HSE06+D3 predicts that Au2O7Se2 [Pba2] has a magnetic moment of 0.0 μB per atom.
r2SCAN+U predicts that Mn2CrO4 [C2/c] (at 600 K) has a lattice thermal conductivity (a) of 8.1 W/(m K), a lattice thermal conductivity (b) of 8.6 W/(m K) and a lattice thermal conductivity (c) of 8.4 W/(m K).